{"formula": "TiSi2O6", "sg": "C2/c", "case": "Cl on O's site, site 8f at 0.14 0.24 0.22", "xc": "r²SCAN with HSE06 band edges", "remark": "further charges may be stable", "zero-phonon transition energy for hole capture by the q = 0 defect [eV]": 3.52, "reorganization energy for hole capture by the q = 0 defect [eV]": 0.91, "mean phonon energy ħω for hole capture at q = 0 [meV]": 89, "lower-bound Huang-Rhys factor for capture of a hole by the defect with charge 0": 10.3, "crossing-point barrier for nonradiative multiphonon hole capture by the center in charge state 0 [eV]": 1.86, "emission maximum assuming radiative hole capture by a center of charge 0 [eV]": 2.60}
{"formula": "barium silver bismuth selenide (BaAgBiSe₃)", "sg": "P2₁/m", "xc": "r²SCAN+rVV10", "hydrostatic pressure coefficient of the energy gap [meV/GPa]": 37.6, "calculated change in band gap per unit volumetric strain [eV]": -1.52, "calculated direct-gap volume deformation potential a_V [eV]": -2.24, "bulk modulus [GPa]": 40.3}
{"formula": "strontium vanadium fluoride (SrVF₆)", "sg": "P-1", "case": "(10-1) facet, F-terminated, with F and F beneath", "xc": "r²SCAN+U", "E_surf [J m⁻²]": 0.21}
{"formula": "cobalt molybdenum fluoride (CoMoF₆)", "sg": "R-3", "xc": "DFT-LDA", "remark": "not the ground state; doubtful: it relaxed to a cell whose proportions differ from the given one's by over 8%", "DOS within ~0.2 eV of E_F [states/eV per atom]": 0.734, "spin polarisation near the Fermi level [%]": -100, "highest spin moment of any atom [μ_B]": 2.476}
{"formula": "scandium hafnium titanium nitride (Sc₄Hf₃TiN₈)", "sg": "R-3m", "xc": "DFT (r2SCAN)", "CIELAB lightness L*": 73, "a*": 27, "b* coordinate in CIELAB colour space": 58, "C*": 64}
{"formula": "Ba₃Sr₃As₂N₂(11-20) surface", "sg": "P6₃/mmc", "xc": "r²SCAN+rVV10", "surface ionisation energy [eV]": 1.87}
{"formula": "niobium cobalt carbide (Nb₃Co₃C)", "sg": "Fd-3m", "xc": "DFT (r2SCAN)", "maximum local magnetic moment [μ_B]": 1.76, "μ_0M [T]": 0.56, "magnitude of the spin polarization at the Fermi level [%]": 5, "energy by which FM order is favored over the best competing order [meV per magnetic atom]": 53}
{"formula": "potassium thallium tungsten bromide (K₂TlWBr₈)", "sg": "P-1", "xc": "r²SCAN+U+rVV10 shifted to the HSE06 gap", "calculated optical absorption onset relative to E_g [eV]": 0.12, "direct absorption coefficient at 589 nm [per μm]": 12, "ideal solar cell efficiency for a 0.5 μm thick absorber with direct absorption only [%]": 19.0}
{"formula": "intermetallic HfNiPt", "sg": "P4/nmm", "xc": "DFT (r2SCAN)", "elastic constant C11 [GPa]": 244, "elastic constant C12 [GPa]": 190, "elastic constant C13 [GPa]": 156, "elastic constant C33 [GPa]": 295, "elastic constant C44 [GPa]": 75.5, "elastic constant C66 [GPa]": 97.6}
{"formula": "intermetallic CaYAu₂In₄", "sg": "Amm2", "xc": "DFT (r2SCAN)", "ρλ product along the least favorable axis [×10⁻¹⁶ Ω m²]": 34.2}
{"formula": "Hf3ZrS7Te", "sg": "Pm", "xc": "rVV10", "DOS within ~0.4 eV of E_F [states/eV per atom]": 0.155}
{"formula": "aluminum titanium oxide (Al₄TiO₈)", "sg": "C2/m", "case": "aluminum self-interstitial", "xc": "r²SCAN with HSE06 band edges", "remark": "further charges may be stable", "emission linewidth at 300 K for hole capture by the +2 charge state [eV]": 0.66}